Computed values

Within r²SCAN, intermetallic MgAg4 (C2/m, monoclinic) is found to have an energy above the hull (EAH) of 28 meV atom⁻¹, a cohesive energy of 2.71 eV per atom, a D(E_F) of 0.27 per eV per atom, a γ_bare of 3.20 mJ/(mol K²) and a D_calc of 8.64 g/cm^3.
Within r²SCAN, scandium cobalt silicide (Sc3CoSi2) (Pnma, orthorhombic) is found to have an energy above the hull (EAH) of 62 meV atom⁻¹, a cohesive energy of 5.06 eV per atom, a D(E_F) of 0.48 per eV per atom, a γ_bare of 6.78 mJ/(mol K²) and a D_calc of 3.90 g/cm^3.
Within r2SCAN+U, cesium plutonium vanadium fluoride (Cs2PuV3F12) (C2/m, monoclinic) is found to have an energy above the hull (EAH) of 22 meV atom⁻¹, a D(E_F) of 0.19 per eV per atom, a γ_bare of 7.9 mJ/(mol K²), a D_calc of 4.88 g/cm^3 and a formation energy per atom including spin-orbit coupling of -3.348 eV per atom.
Within r²SCAN, LaNiRh2 (R-3m) is found to have an energy above the hull (EAH) of 35 meV atom⁻¹, a cohesive energy of 5.38 eV per atom, a D(E_F) of 0.64 per eV per atom, a γ_bare of 6.00 mJ/(mol K²) and a D_calc of 9.82 g/cm^3.
lutetium iridium oxide (Lu2Ir2O7) (Fd-3m, cubic) was studied in r²SCAN, where its energy above the hull (EAH) equals 2 meV atom⁻¹, its cohesive energy equals 6.16 eV per atom, its D(E_F) equals 0.24 per eV per atom, its γ_bare equals 6.2 mJ/(mol K²), its D_calc equals 11.02 g/cm^3 and its formation energy per atom including spin-orbit coupling equals -2.287 eV per atom.
Within r2SCAN+rVV10, Ba3PBr2 (Fddd, orthorhombic) is found to have an energy above the hull (EAH) of 0.0 meV atom⁻¹, a cohesive energy of 4.09 eV per atom, a D(E_F) of 0.37 per eV per atom, a γ_bare of 5.22 mJ/(mol K²) and a D_calc of 4.66 g/cm^3.
intermetallic BaAgBi3 (Pmn2_1, orthorhombic) was studied in r2SCAN+rVV10, where its energy above the hull (EAH) equals 93 meV atom⁻¹, its cohesive energy equals 3.00 eV per atom, its D(E_F) equals 0.43 per eV per atom, its γ_bare equals 5.10 mJ/(mol K²), its D_calc equals 8.88 g/cm^3 and its formation energy per atom including spin-orbit coupling equals -0.403 eV per atom.
Within r²SCAN, iridium gallium boride (Ir3Ga2B) (Pmm2, orthorhombic) is found to have an energy above the hull (EAH) of 18 meV atom⁻¹, a cohesive energy of 5.92 eV per atom, a D(E_F) of 0.24 per eV per atom, a γ_bare of 3.42 mJ/(mol K²), a D_calc of 15.23 g/cm^3 and a formation energy per atom including spin-orbit coupling of -0.354 eV per atom.